First-principles data

Task: estimate the r2SCAN meta-GGA result for Zn5Ga4Al (Pmmn).
Answer: energy above the convex hull 82 meV per atom, cohesive energy (E_coh) 2.15 eV per atom, D(E_F) 0.27 per eV per atom, γ_band 6.5 mJ/(mol K²) and density ρ 6.34 g/cc

Q: What does r2SCAN meta-GGA give for Hf3NbMn8 (P3m1)?
A: The energy above the convex hull is 0.0 meV per atom, the cohesive energy (E_coh) is 4.44 eV per atom, the D(E_F) is 0.52 per eV per atom, the γ_band is 14.6 mJ/(mol K²), the density ρ is 9.47 g/cc and the formation energy per atom including spin-orbit coupling is -0.162 eV per atom.

Q: What does PBEsol+DMFT give for the Ag2CuInSe4(100) surface (I-42m) (7.1 Å film)?
A: The Sommerfeld constant is 9.784 mJ/(mol K²).

Q: What does r2SCAN meta-GGA give for Ni13Ir3 (Amm2)?
A: The energy above the convex hull is 27 meV per atom, the cohesive energy (E_coh) is 5.10 eV per atom, the D(E_F) is 1.18 per eV per atom, the γ_band is 44.5 mJ/(mol K²), the density ρ is 12.21 g/cc and the formation energy per atom including spin-orbit coupling is 0.012 eV per atom.

Task: estimate the r2SCAN meta-GGA result for Mn (I-43m).
Answer: energy above the convex hull 119 meV per atom, cohesive energy (E_coh) 3.11 eV per atom, D(E_F) 0.92 per eV per atom, γ_band 2.17 mJ/(mol K²) and density ρ 6.38 g/cc
In experiments on it, the cohesive energy is 283.3 kJ/mol, or 2.936 eV per atom (enthalpy of atomisation), the Sommerfeld coefficient is 14 mJ/(mol K²) (low-temperature calorimetry) and the density is 7.43 g/cm³ (α, A12, 293 K).

Task: estimate the r2SCAN meta-GGA result for MgCuSi (Imm2).
Answer: energy above the convex hull 61 meV per atom, cohesive energy (E_coh) 3.56 eV per atom, D(E_F) 0.21 per eV per atom, γ_band 1.47 mJ/(mol K²) and density ρ 4.26 g/cc

Task: estimate the r2SCAN+rVV10 result for amorphous Sb20Se37Te43 (remark: a learned potential made the glass).
Answer: phonon entropy at 300 K 5.82 k_B per atom and vibrational zero-point energy 19.0 meV per atom

Q: What does r2SCAN meta-GGA give for Hg2Ge2AsP3 (C2)?
A: The vibrational entropy at 50 K is 51.2 J/(mol K), the vibrational entropy at 100 K is 111.2 J/(mol K), the vibrational entropy at 200 K is 208.0 J/(mol K), the vibrational entropy at 298 K is 277.6 J/(mol K), the vibrational entropy at 600 K is 409.6 J/(mol K) and the vibrational entropy at 1000 K is 510.4 J/(mol K).